DFT results

According to HSE06 hybrid DFT, RaAg2SiS4 [I222] has a distance from Ag to its farthest first-shell neighbor of 2.484 Å.
According to r2SCAN meta-GGA, Nb<sub>5</sub>Ag intermetallic [Cmmm] has a distance from Ag to its farthest first-shell neighbor of 3.371 Å.